Calculated properties

formula & symmetry & system & theory & remark & result \\
\hline
orthorhombic HfTiC & Pmmn & - & r²SCAN & - & position of the reflectivity dip 400 nm; R$_{min}$ at the reflectivity dip 39 % \\
CaHf7O15 & P-1 & - & r2SCAN shifted to the HSE06 gap & - & refractive index in the long-wavelength limit 2.05; high-frequency dielectric constant ε$_∞$ 4.19; refractive index at a wavelength of 589 nm 2.08; long-wavelength birefringence 0.046; birefringence at 589 nm 0.050; ν$_d$ 48 \\
La2Pt2Zn & P4/mbm & - & r²SCAN & - & DOS at E$_F$ with SOC 0.66 per eV per atom; binding energy per atom relative to free atoms (SOC included) 4.87 eV atom⁻¹ \\
rhombohedral PrMg$_2$Ni$_8$Pd & R-3m & (0001)-oriented surface & r²SCAN & - & E$_{surf}$ 1.65 J/m2 \\
Sn$_{0.68}$Al$_{0.23}$Zn$_{0.09}$O$_{1.8}$ glass & - & - & r2SCAN with HSE06's shift & a learned potential made the glass & refractive index (633 nm) 2.005 \\
orthorhombic Ca$_2$Co & Pnma & - & r2SCAN+rVV10 & - & mean atoms-in-molecules (AIM) basin volume for Ca 25.6 Å3; mean atoms-in-molecules (AIM) basin volume for Co 38.7 Å3 \\
monoclinic Cu$_2$InGaTe$_2$Se$_2$ & C2 & T = 300 K & r2SCAN+rVV10 & - & κ$_L$ along a in a single 100 nm grain 2.8 W/m-K; b-axis lattice thermal conductivity of a single 100 nm grain 2.5 W/m-K; grain-interior phonon thermal conductivity parallel to c at 100 nm grain size 2.9 W/m-K \\
cubic AgI & F-43m & p-type carriers & r2SCAN+SOC & - & maximum S²σ/τ at 300 K 6.8 ×10¹⁰ W/(m K² s); maximum S²σ/τ at 600 K 19 ×10¹⁰ W/(m K² s); maximum S²σ/τ at 900 K 37 ×10¹⁰ W/(m K² s) \\
triclinic NaC$_3$H$_2$O$_3$N$_3$·H$_2$O & P-1 & - & r2SCAN+rVV10 shifted to the HSE06 gap & - & principal refractive index at 589 nm (28° from a) 1.43; principal refractive index at 589 nm (15° from b) 1.75; index of refraction at 589 nm for light polarized 19° from the c-axis 1.83 \\
MgS$_{0.8125}$Se$_{0.0625}$Te$_{0.125}$/Al$_x$Ga$_{1-x}$As (x = 0.25) heterojunction grown on GaAs(110) & - & - & HSE06+SOC & - & valence band offset E$_v$(MgS$_{0.8125}$Se$_{0.0625}$Te$_{0.125}$) − E$_v$(Al$_{0.25}$Ga$_{0.75}$As) -1.542 eV; computed energy gap of MgS$_{0.8125}$Se$_{0.0625}$Te$_{0.125}$ 3.414 eV; computed energy gap of Al$_{0.25}$Ga$_{0.75}$As 1.624 eV \\
Th5Si6 & Cmmm & - & r²SCAN & - & modulus of rigidity 44 GPa; elastic modulus (E) 116 GPa \\
triclinic C$_8$H$_{11}$N$_5$ & P-1 & - & r2SCAN+rVV10 & - & electron effective mass for density of states calculations 15 mₑ; electron effective density of states (Nc) at 300 K 1.4e+21 cm^-3; E$_{CB2}$ − E$_{CB1}$ 0.19 eV; m$_h$ 24 mₑ; m*$_{DOS}$,h 15 mₑ; N$_v$ at 300 K 1.5e+21 cm^-3 \\
monoclinic Na$_3$MnF$_6$ & P2$_1$/c & - & r2SCAN+U & - & hydrostatic pressure coefficient of the energy gap -15.3 meV/GPa; computed bandgap volume deformation potential α$_V$ 0.79 eV; computed hydrostatic deformation potential of the lowest direct gap (dE/d ln V) 0.78 eV; volume dependence of the magnetic moment, ∂ln m/∂ln V 0.05; incompressibility K 51.8 GPa \\
tetragonal Sr$_5$Pt$_2$Sn & I4/mcm & - & r²SCAN & - & DOS at E$_F$ 0.53 per eV per atom \\
tetragonal Ga$_2$AsP(100) [zincblende (110)]/orthorhombic AgCuS(010) & - & - & r2SCAN+rVV10 & - & interfacial work of separation 1.06 J/m2; shortest distance across the interface 2.21 Å; interface dipole barrier -0.502 eV \\
tetragonal MnFeSi$_4$ & P4/mmm & - & r2SCAN+SOC & - & m$_{orb}$(Mn) for M ∥ c 0.004 μ_B; m$_{orb}$(Fe) for M ∥ c -0.004 μ_B; orbital moment μ$_L$ of Fe for spins parallel to the a axis -0.004 μ_B \\
monoclinic BaHI$_3$O$_9$ & P2$_1$/c & V$_{O}$ center, 4e site (0.23, 0.63, 0.49) & r2SCAN with HSE06 band edges & further charges may be stable & no. of unpaired electrons for defect charge +2 0.00; no. of unpaired electrons for defect charge +1 1; no. of unpaired electrons for defect charge 0 0.00 \\
tetragonal La$_2$Nb$_2$O$_5$S$_2$ & I4/mmm & - & r²SCAN & - & bulk modulus K 131 GPa \\
HgCdTe2 & P-4m2 & N on Te's site, in the growth that favours it most & r2SCAN+rVV10 with HSE06 band edges & - & defect formation energy with E$_F$ halfway between the VBM and CBM 3.82 eV \\
Pt6Cu5 & P1 & Co substituting for Cu (site 4 of 5), 1 in 15 & r²SCAN & - & ΔE$_{sub}$ 0.25 eV \\
tetragonal Zr$_4$IrAg & P4/mmm & - & r²SCAN & - & hyperbolic bandwidth 0.00 eV; average interband dielectric loss factor ε″ over the 800–2500 nm band 46 \\
maricite NaFePO$_4$ & - & - & r2SCAN+U & - & formation energy from the elements -2.31 eV atom⁻¹ \\
orthorhombic HfTaB$_4$ & Immm & - & r²SCAN & - & computed band gap including spin-orbit coupling 0.00 eV \\
triclinic FeCr$_2$TiO$_6$ & P1 & - & r2SCAN+U and HSE06 & - & wavenumber of the most intense infrared band 460 cm-1; infrared intensity I$_{IR}$ of the strongest IR-active phonon 1028 km/mol; infrared intensity sum 10273 km/mol; highest longitudinal-optic (LO) polar mode frequency 754 cm-1 \\
monoclinic Sr$_3$Si$_2$As$_4$ & C2/c & - & r2SCAN+rVV10 & - & formation energy from the elements -1.01 eV atom⁻¹ \\
tetragonal Be$_4$Sb$_2$Te$_3$ & I4$_1$/amd & (100)-oriented surface & r2SCAN+rVV10 & - & E$_{surf}$ 0.68 J/m2 \\
Cs3Mo2Cl9 & P63/mmc & at 300 K & r2SCAN+U+rVV10 & - & median free path of the heat carriers 14 nm; median speed of heat-carrying phonons 1.5 km s⁻¹; median τ$_{ph}$ (heat carriers) 7.9 ps \\
Rh3InGa2 & P4/mmm & - & r²SCAN & - & 4s orbital population per Ga atom (occupied states) 1.0; normalized first moment of the occupied Ga 4s projected density of states about E$_F$ -7.95 eV; 4p orbital population per Ga atom (occupied states) 2.0; normalized first moment of the occupied Ga 4p projected density of states about E$_F$ -4.55 eV \\
corundum (Al$_2$O$_3$) & - & V$_{Al}$–Cl$_{O}$ pair & PBE0 & Cl_O–v_Al(+3) can rearrange into a lower defect; Cl_O–v_Al(+2) can rearrange into a lower defect; Cl_O–v_Al can rearrange into a lower defect & (3+/2+) triple donor level above the valence band 0.82 eV \\
PdCu$_3$/α-Ga$_2$O$_3$(0001) metal-semiconductor junction & - & - & r2SCAN with HSE06 band edges & this method failed its lab check & n-type Schottky barrier 1.75 eV; p-type Schottky barrier 2.87 eV \\
ZnGeO$_3$ ilmenite & - & Pd$_{Zn}$ center, on 1 of 8 sublattice sites & evGW@r2SCAN & - & computed widest band gap in the vicinity of the Fermi level 3.633 eV; computed occupied-unoccupied gap 3.633 eV \\
crystalline CdTi on amorphous Al2O3 with 2 O/nm² between them & - & - & r2SCAN with HSE06 band edges & a learned potential made the glass; doubtful & p-type Schottky barrier 4.511 eV \\